Calculated properties

Compound & Symmetry & Functional & Remark & Total magnetic moment per formula unit [μB] \\
\hline
MnSi₂ & C2/m, No. 12 & DFT-r2SCAN & - & 0.00 \\
NaMnAm3Ti3O12 & P1 & r2SCAN+U & - & 0.00 \\
MgCrPBr & Pmm2 & DFT-r2SCAN & another spin order may be lower & 4.0 \\
Ni₂In₂O₇ & Fd3̄m, No. 227 & r2SCAN+U & - & 0.00 \\
Mo₃Si₂O₁₃ & P1, No. 1 & DFT-r2SCAN & - & 0.00 \\
Ni2Mo3O8 & P63mc & r2SCAN+U & - & 0.00 \\
Re₂H & P3̄m1, No. 164 & DFT-r2SCAN & - & 0.00 \\
LiTl₄F₅ & I4/m, No. 87 & r2SCAN+rVV10 & - & 0.00 \\
rock-salt NdSe & - & DFT-PBE & 4f moments left out & 0.00 \\
LaFePtGe₂ & I4̄m2, No. 119 & DFT-PBEsol & another spin order may be lower & 2.38 \\
Ca₂PCl & R3̄m, No. 166 & r2SCAN+rVV10 & - & 0.00 \\
CdCo2F6 & P-31m & DFT-r2SCAN & other calculations of this phase find no net moment & 6.00 \\
LiMo₂(PO₄)₃ & P1̄, No. 2 & r2SCAN+U & - & 0.00 \\
Ca₃Sc₂Si₃O₁₂ & Ia3̄d, No. 230 & DFT-r2SCAN & - & 0.00 \\
ZrTi₂Nb & Pmma, No. 51 & DFT-r2SCAN & - & 0.00 \\
TaVPd₁₀ & C2/m, No. 12 & DFT (LDA) & another spin order may be lower & 1.14 \\